[r²SCAN+rVV10] Sr3As2O2Te4 in C2: lowest optical phonon frequency at Γ = 27 cm⁻¹, ω_max(Γ) with LO–TO splitting = 663 cm⁻¹
[r²SCAN+U+rVV10] ZnMnWBr7 in C2221: density = 4.94 g/cm3
[PET-OMAD-S (machine-learned potential)] ordered Mg0.75Zn0.25O in Pm-3m, #221: G_Hill = 113.5 GPa, Hill Young's modulus E_H = 279.3 GPa, highest Γ-point phonon frequency of the simulation cell = 519.9 cm⁻¹, E_mix (ref. MgO and ZnO, both Fm-3m) = -8.013 meV/atom, Poisson's ratio (Hill) = 0.231, polycrystalline P-wave velocity = 8.548 km/s
[PBEsol] rock-salt NbC, at 7.5 GPa: cell parameter a = 4.415 Å, density = 8.097 g/cm3, average nearest-neighbor distance = 2.208 Å, shortest center-to-vertex distance in the C coordination polyhedron = 2.208 Å, longest C bond length in the first coordination shell = 2.208 Å, ΔV/V = -2.211 % [measured: NbC (Fm-3m) at ambient pressure: density = 7.8 g/cm³ (298 K); NbC (cubic, Fm-3m) at ambient pressure: a = 4.462 Å (X-ray diffraction)]
[r²SCAN] CsCl-type FeSi: r2SCAN electron-phonon resistivity at room temperature in the lowest-resistivity direction = 12.37 micro-ohm cm, ratio of the largest to the smallest principal resistivity calculated with r2SCAN = 1, phonon-limited electrical resistivity at 77 K from the Ziman formula = 1.91 micro-ohm cm, temperature coefficient of the phonon-limited resistivity at room temperature in r2SCAN = 0.38 % per K, Drude relaxation time at room temperature (r2SCAN) = 79.1 fs, r2SCAN plasma frequency = 2.24 eV
[r²SCAN] CsRbAgAu in F-43m: formation energy from the elements = -0.09 eV per atom
[r²SCAN+rVV10] LuCrSe3 in R3c, #161: conduction-band effective mass = 0.86 mₑ
[r²SCAN+D4] ordered Si3I0.5Br0.5 in P21/m, #11, non-spin-polarized: mean atomic volume = 24.4 Å³ per atom
[SCAN] K2Te in Fm-3m, +2% uniaxial strain along [001]: conduction-band effective mass = 0.31 mₑ
[r²SCAN+rVV10] Ca4SbBr5 in C2/m, #12: density = 3.48 g/cm3, energy relative to competing phases = 15 meV/atom, cohesive energy E_c = 3.94 eV per atom
[PBE] ordered AgGa0.5Al0.5S2 in I-4, #82: harmonic average of the effective mass of holes over crystal directions = 0.560 mₑ
[r²SCAN] La2IrO6 in P21/c, #14: maximum local magnetic moment = 1.11 μB, saturation magnetic polarisation J_s = 0.00 T, lowest energy among non-FM spin configurations, referenced to FM = -20.7 meV per magnetic atom